Calculated properties

Compound; Space group; Case; measured; Method; Remark; Result
Sr2Ca2SiGe; Imma, orthorhombic; -; -; GLLB-SC; -; reciprocal of the direction-averaged inverse hole effective mass 0.547 m0
SrEuBr4; P2/m, monoclinic; -; -; r2SCAN+rVV10; -; electron band mass 0.56 m0
AgS2O6F2; P-1; -; -; r2SCAN+rVV10 shifted to the HSE06 gap; -; "theoretical absorption onset energy minus bandgap 0.04 eV; energy at which direct absorption first reaches 10 per micrometre 2.26 eV; absorption coefficient at 589 nm from direct transitions 0.00 per μm; limiting efficiency of a 0.5-micrometre-thick solar cell based on the direct absorption spectrum 17.2 %"
CsNH2SO3; P21/c, monoclinic; -; -; r2SCAN; -; "per-atom electron population of the occupied Cs(5p) states 6.0; occupied Cs 5p band centre relative to the VBM -5.85 eV; per-atom electron population of the occupied N(2p) states 4.3; occupied N 2p band centre relative to the VBM -4.02 eV; per-atom electron population of the occupied H(1s) states 0.5; occupied H 1s band centre relative to the VBM -6.77 eV"
CdGa2SeS3; P1, triclinic; -; -; r2SCAN; -; ΔEf -0.82 eV/atom
CaF2; Fm-3m; -; band gap 12.0 eV (298 K); r2SCAN; -; theoretical bandgap 8.04 eV
MgZn3Se4; P-43m, cubic; neutral Mg vacancy defect (v(Mg)), Mg-rich; -; r2SCAN; -; change in total magnetization 0.0 μ_B
NpSb; P4/mmm, tetragonal; -; -; PET-OMat-S (machine-learned potential); -; bulk modulus K 65 GPa
Cd2Hg4STe5; P3m1, trigonal; +1.5% uniaxial strain along [1-100], other dimensions held; -; Stillinger-Weber (force field); -; "strain energy 1.599 meV atom⁻¹; uniaxial tensile stress (negative in compression) 1.054 GPa"
ZrSi2N4; R3m, rhombohedral; -; -; PBEsol; -; volume per atom 10.4 Å³ per atom
amorphous In0.52Zn0.36Sn0.12O1.38; -; -; -; r2SCAN+rVV10; a learned potential made the glass; "dielectric constant (electronic part) 4.47; ε_static 16.0"
Ag5Au4Sb; P-1, triclinic; -; -; r2SCAN; -; ρλ product along the least favorable axis 17.9 ×10⁻¹⁶ Ω m²
Sc0.5Mg0.5Ni2Sn; Fm-3m, cubic; random substitutional alloy; -; r2SCAN; -; "average Sc–Ni bond length 2.67 angstrom; average Mg–Ni bond length 2.67 angstrom"
Cs2PdI2Br4; I4/mmm, tetragonal; -; -; HSE06+SOC; -; "undoped a-axis Seebeck coefficient at 600 K 227 μV K⁻¹; undoped a-axis Seebeck coefficient at 900 K 191 μV K⁻¹; Sc (undoped, 600 K) -852 μV K⁻¹; Sc (undoped, 900 K) -614 μV K⁻¹"
Hf (10-10) [P63/mmc] deposited on ScAlN2 (010) [Pmc21] [wurtzite (10-10)]; -; -; -; r2SCAN+rVV10 with HSE06 band edges; this method failed a lab check: a barrier's change between two metals on one substrate; "n-type Schottky barrier height 1.65 eV; p-type Schottky barrier height 2.56 eV"
Ba2CuO3; Immm, orthorhombic; +1% uniaxial strain along [001]; -; PBEsol+DMFT; -; "max. long-lived d moment (PM state) 0.053 μ_B; largest instantaneous d-shell magnetic moment 0.689 μ_B; quasiparticle mass renormalization 1.202"